Calculated properties

- CsPS$_{4}$Zn (I$\bar{4}$): GGA-PBEsol mass per unit volume 2.916 g/cm^3, ⟨d$_{NN}$⟩ 2.278 angstrom, a 6.912 angstrom, unit-cell edge length c 8.524 angstrom, ⟨d⟩ from the Cs site to its 4 NNs 3.263 angstrom
- delafossite CuInO$_{2}$: optB86b-vdW mass per unit volume 6.29 g/cm^3, decomposition energy ΔE$_{d}$ (compound minus competing phases) 9 meV/atom
- C$_{6}$FeMn$_{2}$N$_{6}$ (P$\bar{3}$1m): r2SCAN meta-GGA mass per unit volume 2.68 g/cm^3, decomposition energy ΔE$_{d}$ (compound minus competing phases) 190 meV/atom, cohesive energy per atom 5.70 eV atom⁻¹
- Mg-Hg-Pb compound Mg$_{3}$Hg$_{4}$Pb (P4/mmm): GGA-PBEsol mass per unit volume 10.29 g/cm^3, density of states at the Fermi energy 0.30 per eV per atom
- LiMgRhAu (F-43m): r2SCAN meta-GGA mass per unit volume 9.48 g/cm^3, decomposition energy ΔE$_{d}$ (compound minus competing phases) 57 meV/atom, cohesive energy per atom 3.48 eV atom⁻¹, density of states at the Fermi energy 0.23 per eV per atom
- RhSi (Pnma): GGA-PBEsol mass per unit volume 8.06 g/cm^3, density of states at the Fermi energy 0.28 per eV per atom; vs expt.: density = 8.071 g/cm³ (MnP type, X-ray density)
- K2SO4 (Fd-3m): r2SCAN meta-GGA mass per unit volume 2.78 g/cm^3, decomposition energy ΔE$_{d}$ (compound minus competing phases) 169 meV/atom, cohesive energy per atom 4.17 eV atom⁻¹; vs expt.: K2SO4 (orthorhombic, Pnma): density = 2662 kg/m³ (298 K)
- PtIn (P6/mmm): r2SCAN meta-GGA mass per unit volume 12.54 g/cm^3, cohesive energy per atom 4.65 eV atom⁻¹, density of states at the Fermi energy 0.24 per eV per atom
- B$_{3}$CuS$_{4}$ (P2$_{1}$/m): GGA-PBE mass per unit volume 3.12 g/cm^3, decomposition energy ΔE$_{d}$ (compound minus competing phases) 158 meV/atom, cohesive energy per atom 4.53 eV atom⁻¹
- La-Pd-Cd compound LaPdCd$_{2}$ (Cmcm): r2SCAN meta-GGA mass per unit volume 8.40 g/cm^3, decomposition energy ΔE$_{d}$ (compound minus competing phases) -56 meV/atom, cohesive energy per atom 3.18 eV atom⁻¹, density of states at the Fermi energy 0.41 per eV per atom
- lutetium copper antimonide Lu$_{3}$Cu$_{3}$Sb$_{4}$ (I$\bar{4}$3d): r2SCAN meta-GGA mass per unit volume 9.48 g/cm^3, decomposition energy ΔE$_{d}$ (compound minus competing phases) 18 meV/atom, cohesive energy per atom 4.19 eV atom⁻¹
- barium chloride BaCl$_{3}$ (P6$_{3}$/mmc): r2SCAN+rVV10 mass per unit volume 3.92 g/cm^3, decomposition energy ΔE$_{d}$ (compound minus competing phases) 230 meV/atom, cohesive energy per atom 3.63 eV atom⁻¹, density of states at the Fermi energy 0.45 per eV per atom
- tetragonal BaMoO$_{4}$: r2SCAN meta-GGA mass per unit volume 4.91 g/cm^3, decomposition energy ΔE$_{d}$ (compound minus competing phases) -116 meV/atom, cohesive energy per atom 5.93 eV atom⁻¹; vs expt.: density = 4.975 g/cm³ (scheelite)
- lithium manganese nitride Li$_{2}$MnN (P6/mmm): r2SCAN meta-GGA mass per unit volume 3.06 g/cm^3, decomposition energy ΔE$_{d}$ (compound minus competing phases) 0 meV/atom, cohesive energy per atom 3.30 eV atom⁻¹, density of states at the Fermi energy 0.14 per eV per atom
- Sr-La-Ni-Sn compound SrLa$_{2}$Ni$_{3}$Sn$_{3}$ (C2/m): r2SCAN meta-GGA mass per unit volume 6.93 g/cm^3, decomposition energy ΔE$_{d}$ (compound minus competing phases) 30 meV/atom, cohesive energy per atom 4.30 eV atom⁻¹, density of states at the Fermi energy 0.64 per eV per atom
- GePbS$_{3}$ (Cmce): r2SCAN meta-GGA mass per unit volume 4.58 g/cm^3, decomposition energy ΔE$_{d}$ (compound minus competing phases) 28 meV/atom, cohesive energy per atom 3.63 eV atom⁻¹; vs expt.: GePbS3 (monoclinic, P21/c): density = 5.05 g/cm³
- cobalt fluoride Co$_{2}$F$_{5}$ (C2): r2SCAN+U mass per unit volume 4.12 g/cm^3, decomposition energy ΔE$_{d}$ (compound minus competing phases) 52 meV/atom
- rubidium cobalt chloride Rb$_{3}$CoCl$_{5}$ (P222$_{1}$): r2SCAN+U+rVV10 mass per unit volume 3.22 g/cm^3, decomposition energy ΔE$_{d}$ (compound minus competing phases) 63 meV/atom
- W-Ru-Be compound WRu$_{2}$Be (Fm$\bar{3}$m): r2SCAN meta-GGA mass per unit volume 12.49 g/cm^3, cohesive energy per atom 6.33 eV atom⁻¹, density of states at the Fermi energy 0.10 per eV per atom
- MoSeTe (Pnma): r2SCAN meta-GGA mass per unit volume 6.74 g/cm^3, decomposition energy ΔE$_{d}$ (compound minus competing phases) 12 meV/atom, cohesive energy per atom 3.99 eV atom⁻¹
- KTaF6 (P42/mcm): r2SCAN meta-GGA mass per unit volume 4.14 g/cm^3, decomposition energy ΔE$_{d}$ (compound minus competing phases) -42 meV/atom, cohesive energy per atom 5.27 eV atom⁻¹
- yttrium gallium scandium nitride YGaSc$_{4}$N$_{6}$ (P2/m), 1 + 1 superlattice: GGA-PBE mass per unit volume 4.944 g/cm^3, ⟨d$_{NN}$⟩ 2.239 angstrom, a 5.578 angstrom, unit-cell parameter b 3.215 angstrom, unit-cell edge length c 7.915 angstrom, conventional unit-cell parameter β 91.09 deg
- manganese tungsten bromide MnWBr$_{4}$ (P1): r2SCAN+U+rVV10 mass per unit volume 5.14 g/cm^3
- chromium ruthenium chloride CrRuCl$_{6}$ (P$\bar{3}$1m): r2SCAN+U mass per unit volume 2.97 g/cm^3, decomposition energy ΔE$_{d}$ (compound minus competing phases) 39 meV/atom